DFT results

Task: estimate the r²SCAN result for Ca3Ta2O8 (space group I41/a, no. 88).
Answer: unit cell volume (Z = 8) 1367 Å³ and volume per atom 13.14 Å³

Q: What does r2SCAN+U+rVV10 give for Cs2MnF5 (space group Cmc21)?
A: The unit cell volume is 671.4 Å³ and the number of formula units Z is 4.

Task: estimate the r²SCAN result for K2PtO2 (space group Immm).
Answer: unit cell volume 164.1 Å³ and number of formula units Z 2

Q: What does r2SCAN+SOC give for Mg4La4Al3CdIn4 (space group P-43m, no. 215)?
A: The unit cell volume is 406.5 Å³, the number of atoms in the cell is 16 and the volume per atom is 25.41 Å³.

Q: What does r²SCAN give for CaVHO2 (space group C2/c, no. 15)?
A: The unit cell volume (Z = 4) is 210.2 Å³.

Q: What does PET-OMat-S (machine-learned potential) give for chalcopyrite silver indium sulfide?
A: The unit cell volume is 403.6 Å³ and the number of formula units Z is 4.

Task: estimate the PBE result for carbon dioxide (space group P6222, no. 180).
Answer: unit cell volume 74.12 Å³ and number of atoms in the cell 9

Q: What does r²SCAN give for Be2PoTe (space group Pna21, no. 33)?
A: The unit cell volume (Z = 4) is 382.6 Å³.